monoclinic Tl2LaPuS4 (#10) | r2SCAN+rVV10 | Pu 6d electron count per atom (filled states): 2.0 | Pu 5f electron count per atom (filled states): 5.3 | occupied Pu 5f band centre relative to the VBM: -0.56 eV | S 3p electron count per atom (filled states): 4.6 | occupied S 3p band centre relative to the VBM: -2.65 eV
trigonal TlPd2Se3 (#164) | r²SCAN | Tl 6s electron count per atom (filled states): 1.8 | occupied Tl 6s band centre relative to the VBM: -5.24 eV | Tl 6p electron count per atom (filled states): 1.1 | Pd 4d electron count per atom (filled states): 8.9 | occupied Pd 4d band centre relative to the VBM: -3.32 eV | Se 4p electron count per atom (filled states): 4.3
Pd7AuP2 (I4/mmm) | r²SCAN | Pd 4d electron count per atom (filled states): 9.2 | Pd 4d-band center vs. EF (occupied states): -3.27 eV | Au 5d electron count per atom (filled states): 9.7 | Au 5d-band center vs. EF (occupied states): -3.94 eV | P 3p electron count per atom (filled states): 3.4 | P 3p-band center vs. EF (occupied states): -5.65 eV
YV2Ga4 (I4/mmm) | r²SCAN | Y 4d electron count per atom (filled states): 2.3 | Y 4d-band center vs. EF (occupied states): -2.70 eV | V 3d electron count per atom (filled states): 3.9 | V 3d-band center vs. EF (occupied states): -1.59 eV | Ga 4s electron count per atom (filled states): 1.0 | Ga 4s-band center vs. EF (occupied states): -7.07 eV
tetragonal LaPtZnAl2 (#129) | r²SCAN | La 5d electron count per atom (filled states): 2.3 | La 5d-band center vs. EF (occupied states): -2.27 eV | La 4f electron count per atom (filled states): 0.2 | La 4f-band center vs. EF (occupied states): -1.72 eV | Pt 5d electron count per atom (filled states): 9.0 | Pt 5d-band center vs. EF (occupied states): -3.75 eV
rhombohedral Sc3HfFe8 (#160) | r²SCAN | Sc 3d electron count per atom (filled states): 2.0 | Sc 3d-band center vs. EF (occupied states): -1.50 eV | Hf 5d electron count per atom (filled states): 3.2 | Hf 5d-band center vs. EF (occupied states): -2.03 eV | Fe 3d electron count per atom (filled states): 6.8 | Fe 3d-band center vs. EF (occupied states): -2.08 eV
trigonal Ga2HfF6 (#164) | r2SCAN+rVV10 | F 2p electron count per atom (filled states): 5.5 | occupied F 2p band centre relative to the VBM: -5.97 eV
monoclinic NdPuN2I (#11) | r²SCAN | N 2p electron count per atom (filled states): 3.8 | occupied N 2p band centre relative to the VBM: -2.55 eV | I 5p electron count per atom (filled states): 5.3 | occupied I 5p band centre relative to the VBM: -3.78 eV
CoPt9In2 (P4/mmm) | r²SCAN | Co 3d electron count per atom (filled states): 7.5 | Co 3d-band center vs. EF (occupied states): -2.88 eV | Pt 5d electron count per atom (filled states): 9.0 | Pt 5d-band center vs. EF (occupied states): -3.29 eV | In 5s electron count per atom (filled states): 1.2 | In 5s-band center vs. EF (occupied states): -6.48 eV
CeYBiO2 (I4mm) | r²SCAN | Ce 5d electron count per atom (filled states): 1.5 | Ce 5d-band center vs. EF (occupied states): -4.57 eV | Ce 4f electron count per atom (filled states): 1.1 | Ce 4f-band center vs. EF (occupied states): -0.98 eV | Y 4d electron count per atom (filled states): 1.4 | Y 4d-band center vs. EF (occupied states): -4.48 eV
RhPtGa3 (Immm) | r²SCAN | Rh 4d electron count per atom (filled states): 8.4 | Rh 4d-band center vs. EF (occupied states): -2.79 eV | Pt 5d electron count per atom (filled states): 8.9 | Pt 5d-band center vs. EF (occupied states): -3.75 eV | Ga 4s electron count per atom (filled states): 1.1 | Ga 4s-band center vs. EF (occupied states): -6.91 eV
NaTlPu2Cl8 (P2/m) | r2SCAN+U | Cl 3p electron count per atom (filled states): 5.4 | occupied Cl 3p band centre relative to the VBM: -2.52 eV
trigonal Ra3ZnGe2O8 (#164) | r²SCAN | O 2p electron count per atom (filled states): 5.2 | occupied O 2p band centre relative to the VBM: -1.54 eV
triclinic Cs4Pu3O10 (#2) | r2SCAN+U | O 2p electron count per atom (filled states): 4.7 | occupied O 2p band centre relative to the VBM: -2.92 eV
monoclinic NaTl2PaTe4 (#10) | r2SCAN+rVV10 | Tl 6s electron count per atom (filled states): 1.9 | occupied Tl 6s band centre relative to the VBM: -4.88 eV | Tl 6p electron count per atom (filled states): 1.1 | Pa 6d electron count per atom (filled states): 2.9 | Pa 5f electron count per atom (filled states): 1.7 | occupied Pa 5f band centre relative to the VBM: -1.23 eV
tetragonal Cr2MnSnN (#123) | r²SCAN | Cr 3d electron count per atom (filled states): 4.9 | Cr 3d-band center vs. EF (occupied states): -2.35 eV | Mn 3d electron count per atom (filled states): 5.5 | Mn 3d-band center vs. EF (occupied states): -3.29 eV | Sn 5s electron count per atom (filled states): 1.5 | Sn 5s-band center vs. EF (occupied states): -8.44 eV